r2SCAN predicts that CaAgSn (Imm2) has a N(EF) including spin-orbit coupling of 0.25 per eV per atom. r2SCAN predicts that NiSbSe (Pmn21) has a volume magnetization μ0M of 0.054 T and a spin polarization ratio at the Fermi level of -5 %. r2SCAN+rVV10 predicts that TaSe3 (tantalum triselenide) (P21/m) has a total magnetic moment per atom of 0.0 Bohr magnetons per atom. r2SCAN predicts that Na3Er2PuS6 (C2/m) has a distance between the nearest erbium and sulfur atoms of 2.73 Å, a distance between the nearest plutonium and sulfur atoms of 2.79 Å and a distance between the nearest sodium and sulfur atoms of 2.87 Å. r2SCAN predicts that the (11-1) face of LaNi4Sb3O12 (P1) has a specific surface energy of 1.1 J/m2. r2SCAN+rVV10 with HSE06 band edges gives a KBr (100)/GaSb (110) heterostructure a valence band offset of KBr with respect to GaSb of -2.94 eV and a conduction band offset of KBr with respect to GaSb of 1.96 eV. r2SCAN+rVV10 predicts that C18H12F4 (P-1) has an electron mass 15° off the [1−1−1] direction of 0.86 m_e, an electron mass 19° off the c-axis of 10 m_e and an electron mass 20° off the [110] direction of 23 m_e. r2SCAN+rVV10 predicts that wurtzite gallium(III) antimonide (P63mc) has an electric field gradient (EFG) Vzz at gallium nuclei of 0.36 ×10²¹ V/m², a Ga-site field-gradient asymmetry parameter of 0.00, an abs(CQ) for Ga of 1.50 MHz, a maximum gallium nuclear quadrupole resonance (NQR) frequency of 0.750 MHz, an electric field gradient (EFG) Vzz at antimony nuclei of 1.68 ×10²¹ V/m² and a Sb-site field-gradient asymmetry parameter of 0.00.